Within DFT (r2SCAN), BaAu4 intermetallic (space group C2/m) is found to have an interband ε_2 at 3 eV of 7.1 and an interband ε_2 at 5 eV of 5.6.
Within DFT (r2SCAN), titanium niobium nitride (Ti3NbN4) (space group Pm-3m) is found to have an interband ε_2 at 0.5 eV of 36, an interband ε_2 at 0.75 eV of 14, an interband ε_2 at 1 eV of 7.1, an interband ε_2 at 1.25 eV of 5.3, an interband ε_2 at 1.5 eV of 3.8 and an interband ε_2 at 2 eV of 1.8.